PdS2O6F2 (palladium(II) fluorosulfate) in No. 147 by r2SCAN+rVV10 => net magnetisation M of the isolated layer 2 μB per formula unit, layer thickness d (between outermost atomic centres) 6.42 Å, lattice strain on going from bulk to free-standing monolayer -0.3 %, interlayer distance in the bulk crystal 6.91 Å, min. interlayer contact length 2.92 Å
ZnNi9Ti2 in No. 123 by r2SCAN meta-GGA => Ti 3d projected DOS at the Fermi level (states/eV per Ti atom) 0.24, Ni 3d projected DOS at the Fermi level (states/eV per Ni atom) 0.53, Zn 3d projected DOS at the Fermi level (states/eV per Zn atom) 0.013
KYBeTe3 in Cmcm by r2SCAN+rVV10 => volume 31.4 Å^3/atom
CuGeAsS in R3m, (11-20) surface, 5.7 Å film by DFT (PBEsol) => specific surface energy 0.63 J/m^2
Al3Cu2La in No. 191 by r2SCAN meta-GGA => formation energy per atom -0.48 eV/atom
B20 nickel monosilicide in No. 198, Cu substitutional on Ni (Cu(Ni)), substitution level 1/16 by DFT (PBEsol) => energy of substitution 1.59 eV
Mg4CaBaAs4 in No. 67 by PET-MAD-S 1.6 (machine-learned potential) (remark: without LO-TO splitting) => ω_max(Γ) 375 cm⁻¹
Tl2ZrBr5F in I4mm by r2SCAN+rVV10 => electric field gradient Vzz at F 0.65 ×10²¹ V/m², ηQ(F) 0.00
Nb10Si7 in No. 162 by r2SCAN meta-GGA => plasma energy 2.75 eV, rms Fermi velocity ⟨v_F²⟩^(1/2) 2.88 ×10⁵ m/s, figure of merit ρ0λ 20.7 ×10⁻¹⁶ Ω m², minimum plasma frequency 2.63 eV, maximum plasma frequency 2.81 eV, ρλ product along the best axis 19.7 ×10⁻¹⁶ Ω m²
tetragonal CaMoO4(001) on top of cubic Gd2Ti2O7(100) by r2SCAN+rVV10 with HSE06 band edges (remark: 4f levels left out) => valence band step from the substrate to the film 0.429 eV, conduction band step from the substrate to the film 0.757 eV
Sc2Cu2O5 in No. 33 by r2SCAN meta-GGA => Cu 3d orbital occupancy per atom 9.2, occupied Cu 3d band center relative to the valence band maximum -2.33 eV, Sc 3d orbital occupancy per atom 1.2, occupied Sc 3d band center relative to the valence band maximum -3.84 eV, O 2p orbital occupancy per atom 5.1, occupied O 2p band center relative to the valence band maximum -3.47 eV
Nb3TiC4 in No. 221, in the Nb3CrC4 lattice by SevenNet-0 (machine-learned potential) => softest optical mode frequency at q = 0 (negative if unstable) 118.6 cm⁻¹